First-principles data

A random alloy of Cr1.25W3.75Si3 (I4/mcm) was studied in r²SCAN, where its enthalpy of mixing equals 1.1 meV per atom, its regular solution parameter Ω equals 0.009 eV per shared site, its ρ_calc equals 12.54 g/cm3 and its deviation from Vegard's law, (V − V_Vegard)/V_Vegard equals 1.1 %.
Within r²SCAN, a randomly mixed alloy of (TixCr1−x)2AlC (x = 0.25) (P6_3/mmc) is found to have an enthalpy of mixing of 24.7 meV per atom, a regular solution parameter Ω of 0.264 eV per shared site, a ρ_calc of 4.95 g/cm3 and a deviation from Vegard's law, (V − V_Vegard)/V_Vegard of -0.4 %.
Within r²SCAN, a randomly mixed alloy of (ScxIn1−x)2Ge2O7 (x = 0.25) (C2/m) is found to have an enthalpy of mixing of 0.1 meV per atom, a regular solution parameter Ω of 0.002 eV per shared site, a ρ_calc of 5.32 g/cm3 and a deviation from Vegard's law, (V − V_Vegard)/V_Vegard of -0.2 %.
A randomly mixed alloy of MoxMn1−xO2 (x = 0.75) (P4_2/mnm) was studied in r2SCAN+U, where its enthalpy of mixing equals -21.2 meV per atom, its regular solution parameter Ω equals -0.339 eV per shared site, its net spin magnetic moment per atom equals 0.75 Bohr magnetons per atom, its ρ_calc equals 5.79 g/cm3 and its deviation from Vegard's law, (V − V_Vegard)/V_Vegard equals 2.8 %.
A randomly mixed alloy of HgxZn1−xTe (x = 0.257) (F-43m) was studied in r2SCAN+rVV10, where its enthalpy of mixing equals 7.5 meV per atom, its regular solution parameter Ω equals 0.078 eV per shared site, its ρ_calc equals 6.38 g/cm3 and its deviation from Vegard's law, (V − V_Vegard)/V_Vegard equals -0.3 %.
A random alloy of Ta0.25Zr0.75Ir3 (Pm-3m) was studied in r²SCAN, where its enthalpy of mixing equals -7.4 meV per atom, its regular solution parameter Ω equals -0.158 eV per shared site, its ρ_calc equals 18.73 g/cm3 and its deviation from Vegard's law, (V − V_Vegard)/V_Vegard equals 0.0 %.
Within r²SCAN, a randomly mixed alloy of (TixV1−x)2GaC (x = 0.75) (P6_3/mmc) is found to have an enthalpy of mixing of -2.1 meV per atom, a regular solution parameter Ω of -0.022 eV per shared site, a ρ_calc of 5.67 g/cm3 and a deviation from Vegard's law, (V − V_Vegard)/V_Vegard of -0.3 %.
Within r2SCAN+rVV10, a randomly mixed alloy of Mo(S1−xSex)2 (x = 0.6285) (R3m) is found to have an enthalpy of mixing of 1.5 meV per atom, a regular solution parameter Ω of 0.009 eV per shared site, a ρ_calc of 6.14 g/cm3 and a deviation from Vegard's law, (V − V_Vegard)/V_Vegard of 0.5 %.
Within r²SCAN, a randomly mixed alloy of ZnxCd1−xS (x = 0.109) (F-43m) is found to have an enthalpy of mixing of 5.4 meV per atom, a regular solution parameter Ω of 0.112 eV per shared site, a ρ_calc of 4.69 g/cm3 and a deviation from Vegard's law, (V − V_Vegard)/V_Vegard of -0.2 %.
A randomly mixed alloy of Cu2HgSnTe2S2 (I-42m) was studied in r2SCAN+rVV10, where its enthalpy of mixing equals 31.5 meV per atom, its regular solution parameter Ω equals 0.252 eV per shared site, its ρ_calc equals 6.34 g/cm3 and its deviation from Vegard's law, (V − V_Vegard)/V_Vegard equals -0.2 %.
Within r²SCAN, a randomly mixed alloy of ScGe1−xGax (x = 0.267) (Cmcm) is found to have an enthalpy of mixing of -18.0 meV per atom, a regular solution parameter Ω of -0.185 eV per shared site, a net spin magnetic moment per atom of 0.00 Bohr magnetons per atom, a ρ_calc of 5.03 g/cm3 and a deviation from Vegard's law, (V − V_Vegard)/V_Vegard of -0.1 %.
A randomly mixed alloy of YN1−xSx (x = 0.767) (Fm-3m) was studied in r²SCAN, where its enthalpy of mixing equals 50.9 meV per atom, its regular solution parameter Ω equals 0.569 eV per shared site, its ρ_calc equals 4.93 g/cm3 and its deviation from Vegard's law, (V − V_Vegard)/V_Vegard equals 1.1 %.
A randomly mixed alloy of MnxY1−xCoGe (x = 0.25) (Pnma) was studied in r²SCAN (remark: One of its two starts of the spins gave no result, and may have been far lower, so its energies are only upper limits), where its enthalpy of mixing equals 43.4 meV per atom, its regular solution parameter Ω equals 0.695 eV per shared site, its ρ_calc equals 6.99 g/cm3 and its deviation from Vegard's law, (V − V_Vegard)/V_Vegard equals 1.5 %.
A random alloy of Mg2Ge0.486Si0.514 (Fm-3m) was studied in r²SCAN, where its enthalpy of mixing equals 0.0 meV per atom, its regular solution parameter Ω equals 0.000 eV per shared site, its ρ_calc equals 2.55 g/cm3 and its deviation from Vegard's law, (V − V_Vegard)/V_Vegard equals 0.0 %.
A randomly mixed alloy of LuInSi2O7 (C2/m) was studied in r²SCAN, where its enthalpy of mixing equals 3.7 meV per atom, its regular solution parameter Ω equals 0.081 eV per shared site, its ρ_calc equals 5.64 g/cm3 and its deviation from Vegard's law, (V − V_Vegard)/V_Vegard equals 0.0 %.
Within r²SCAN, a randomly mixed alloy of (GaxAl1−x)2O3 (x = 0.25) (C2/m) is found to have an enthalpy of mixing of 4.1 meV per atom, a regular solution parameter Ω of 0.055 eV per shared site, a ρ_calc of 4.25 g/cm3 and a deviation from Vegard's law, (V − V_Vegard)/V_Vegard of 0.0 %.
Within r²SCAN, a randomly mixed alloy of Sn1−xSix (x = 0.033) (Fd-3m) is found to have an enthalpy of mixing of 15.6 meV per atom, a regular solution parameter Ω of 0.483 eV per shared site, a ρ_calc of 5.53 g/cm3 and a deviation from Vegard's law, (V − V_Vegard)/V_Vegard of -0.1 %.
A randomly mixed alloy of CdxMg1−xSe (x = 0.75) (P6_3mc) was studied in r2SCAN+rVV10, where its enthalpy of mixing equals 2.0 meV per atom, its regular solution parameter Ω equals 0.022 eV per shared site, its ρ_calc equals 5.06 g/cm3 and its deviation from Vegard's law, (V − V_Vegard)/V_Vegard equals -0.1 %.
Within r²SCAN, a randomly mixed alloy of AgxCu1−xGaO2 (x = 0.733) (R-3m) is found to have an enthalpy of mixing of 10.3 meV per atom, a regular solution parameter Ω of 0.210 eV per shared site, a ρ_calc of 7.03 g/cm3 and a deviation from Vegard's law, (V − V_Vegard)/V_Vegard of 0.0 %.
A randomly mixed alloy of GdAlxSc1−xO3 (x = 0.875) (Pnma) was studied in r²SCAN, where its enthalpy of mixing equals 14.6 meV per atom, its regular solution parameter Ω equals 0.665 eV per shared site, its net spin magnetic moment per atom equals 0.00 Bohr magnetons per atom, its ρ_calc equals 7.30 g/cm3 and its deviation from Vegard's law, (V − V_Vegard)/V_Vegard equals 0.4 %.
A randomly mixed alloy of Y3Ru0.5Rh0.5 (Pnma) was studied in r²SCAN, where its enthalpy of mixing equals 3.0 meV per atom, its regular solution parameter Ω equals 0.048 eV per shared site, its net spin magnetic moment per atom equals 0.05 Bohr magnetons per atom, its ρ_calc equals 5.65 g/cm3 and its deviation from Vegard's law, (V − V_Vegard)/V_Vegard equals 0.0 %.
Within r2SCAN+rVV10, a randomly mixed alloy of Sn(Se1−xTex)2 (x = 0.3705) (P-3m1) is found to have an enthalpy of mixing of 15.7 meV per atom, a regular solution parameter Ω of 0.101 eV per shared site, a ρ_calc of 6.00 g/cm3 and a deviation from Vegard's law, (V − V_Vegard)/V_Vegard of 1.5 %.
A randomly mixed alloy of GdxCa1−xTiO3 (x = 0.625) (Pnma) was studied in r2SCAN+U, where its enthalpy of mixing equals 0.3 meV per atom, its regular solution parameter Ω equals 0.007 eV per shared site, its net spin magnetic moment per atom equals 0.75 Bohr magnetons per atom, its ρ_calc equals 5.97 g/cm3 and its deviation from Vegard's law, (V − V_Vegard)/V_Vegard equals 0.3 %.
Within r²SCAN, a randomly mixed alloy of TixCr1−xRh3 (x = 0.25) (Pm-3m) is found to have an enthalpy of mixing of 11.9 meV per atom, a regular solution parameter Ω of 0.254 eV per shared site, a ρ_calc of 10.91 g/cm3 and a deviation from Vegard's law, (V − V_Vegard)/V_Vegard of 0.3 %.
Within r²SCAN, a randomly mixed alloy of YxSr1−xGe (x = 0.5) (Cmcm) is found to have an enthalpy of mixing of 77.7 meV per atom, a regular solution parameter Ω of 0.622 eV per shared site, a ρ_calc of 5.24 g/cm3 and a deviation from Vegard's law, (V − V_Vegard)/V_Vegard of -0.6 %.
Within r²SCAN, a randomly mixed alloy of CuxAg1−xAlS2 (x = 0.5) (I-42d) is found to have an enthalpy of mixing of 13.8 meV per atom, a regular solution parameter Ω of 0.221 eV per shared site, a ρ_calc of 3.72 g/cm3 and a deviation from Vegard's law, (V − V_Vegard)/V_Vegard of -0.2 %.
Within r2SCAN+rVV10, a randomly mixed alloy of HgxMg1−xS (x = 0.636) (F-43m) is found to have an enthalpy of mixing of 6.6 meV per atom, a regular solution parameter Ω of 0.057 eV per shared site, a ρ_calc of 5.74 g/cm3 and a deviation from Vegard's law, (V − V_Vegard)/V_Vegard of -0.3 %.
A randomly mixed alloy of VxRh1−xO2 (x = 0.25) (Pmma) was studied in r2SCAN+U, where its enthalpy of mixing equals 5.2 meV per atom, its regular solution parameter Ω equals 0.084 eV per shared site, its ρ_calc equals 6.59 g/cm3 and its deviation from Vegard's law, (V − V_Vegard)/V_Vegard equals -0.1 %.
Within r²SCAN, a randomly mixed alloy of Al2.533Y1.467C3 (R-3m) (remark: The cell didn't keep the structure that is given, since its atoms moved up to 1.5 Å from their sites, so its values are those of a distorted form) is found to have an enthalpy of mixing of 82.9 meV per atom, a regular solution parameter Ω of 0.625 eV per shared site, a ρ_calc of 3.89 g/cm3 and a deviation from Vegard's law, (V − V_Vegard)/V_Vegard of -0.2 %.
A randomly mixed alloy of CuAl(S1−xSex)2 (x = 0.893) (I-42d) was studied in r²SCAN, where its enthalpy of mixing equals 2.9 meV per atom, its regular solution parameter Ω equals 0.061 eV per shared site, its ρ_calc equals 4.66 g/cm3 and its deviation from Vegard's law, (V − V_Vegard)/V_Vegard equals 0.0 %.
Within r2SCAN+rVV10, a random alloy of Bi1.5Au0.5Se3 (R-3m) is found to have an enthalpy of mixing of 48.3 meV per atom, a regular solution parameter Ω of 0.644 eV per shared site, a ρ_calc of 7.67 g/cm3 and a deviation from Vegard's law, (V − V_Vegard)/V_Vegard of 5.2 %.
Within r²SCAN, a randomly mixed alloy of Mn3Ni0.25Cu0.75N (Pm-3m) is found to have an enthalpy of mixing of -2.9 meV per atom, a regular solution parameter Ω of -0.078 eV per shared site, a net spin magnetic moment per atom of 0.00 Bohr magnetons per atom, a ρ_calc of 6.69 g/cm3 and a deviation from Vegard's law, (V − V_Vegard)/V_Vegard of -0.7 %.